First-principles data

Within DFT-LDA, NaAlHfO4 (#82) is found to have a unit cell volume of 217.3 Å³ and a number of formula units Z of 2. CdZnTe2 (P-4m2) was studied in PET-OMAD-S (machine-learned potential), where its unit cell volume equals 248.2 Å³, its number of atoms in the cell equals 8 and its volume per atom equals 31.03 Å³. LiRu7N (#38) was studied in r²SCAN, where its unit cell volume (36 atoms) equals 450.0 Å³ and its volume per atom equals 12.50 Å³. Within DFT-LDA, ZrSe (#129) is found to have a unit cell volume (Z = 2) of 76.65 Å³. Gd2Au2GaBi (#187) was studied in GGA-PBEsol, where its unit cell volume equals 136.8 Å³ and its number of formula units Z equals 1. Within PET-OMAD-S (machine-learned potential), Au3Zn (#123) is found to have a unit cell volume of 64.31 Å³, a number of atoms in the cell of 4 and a volume per atom of 16.08 Å³. Within GGA-PBEsol, Au3Cu3Sn2 (#38) is found to have a unit cell volume (16 atoms) of 264.7 Å³ and a volume per atom of 16.54 Å³. zinc blende AlAs (#216) was studied in DFT-LDA, where its unit cell volume (Z = 4) equals 179.1 Å³ and its volume per atom equals 22.38 Å³.